Simulation summary

Formula	Space group	Functional	Unit cell volume [Å³]	Number of formula units Z
BaC$_4$O$_4$	No. 124	r²SCAN	269.1	2
In3GaAs4	P-43m	GGA-PBEsol	214.2	1